First-principles data

[rev-vdW-DF2] orthorhombic copper aluminum diselenide (CuAlSe₂) [Amm2], freestanding sheet, 2L: energy of cleavage = 0.34 J/m2
[PET-OMAD-S+D3(BJ) (machine-learned potential)] ε-gallium telluride, freestanding sheet, 2L: energy of cleavage = 0.52 J/m2
[PBE+D3(BJ)] monoclinic ordered InSe₀.₅S₀.₅ [C2/m], freestanding sheet, thickness 1 layer: energy of cleavage = 0.47 J/m2
[PBE+D3(BJ)] monoclinic Mo₃S₄Se₂ [Cm], freestanding sheet, 2L: energy of cleavage = 0.53 J/m2
[PBE+D3(BJ)] α-gallium germanium telluride, freestanding sheet, 2L: energy of cleavage = 0.33 J/m2
[PBE+D3(BJ)] rhombohedral ordered InTe₀.₅Se₀.₅ [R3m], freestanding sheet, 2L: energy of cleavage = 0.32 J/m2
[PET-OMat-S+D3(BJ) (machine-learned potential)] Janus SnSSe [P3m1], freestanding sheet, thickness 1 layer: energy of cleavage = 0.33 J/m2
[PBE+D3(BJ)] 2H ε-gallium selenide, freestanding sheet, 4L: energy of cleavage = 0.30 J/m2
[PBE+D3(BJ)] 3R-niobium disulfide, freestanding sheet, 3L: energy of cleavage = 0.58 J/m2
[r2SCAN+D3(BJ)] monoclinic Sn₂AsPCl₂ [Pm], freestanding sheet, thickness 1 layer: energy of cleavage = 0.24 J/m2
[PBE+D3(BJ)] monoclinic ordered SnS₀.₅Se₁.₅ [Cm], freestanding sheet, thickness 1 layer: energy of cleavage = 0.35 J/m2
[r2SCAN+D3(BJ)] monoclinic Ga₄In₂Se₃S₃ [Cm], freestanding sheet, 2L: energy of cleavage = 0.27 J/m2
[PBE+D3(BJ)] monoclinic MoWS₂Te₂ [Pm], freestanding sheet, 2L: energy of cleavage = 0.55 J/m2
[SevenNet-l3i5+D3(BJ) (machine-learned potential)] rhombohedral ordered AlTe₀.₅Se₀.₅ [R3m], freestanding sheet, 2L: energy of cleavage = 0.24 J/m2
[rVV10] hexagonal boron nitride (BN) [P6̄m2], freestanding sheet, 4L: energy of cleavage = 0.47 J/m2
[r2SCAN+D3(BJ)] monoclinic Ga₅InTe₆ [Cm], freestanding sheet, thickness 1 layer: energy of cleavage = 0.24 J/m2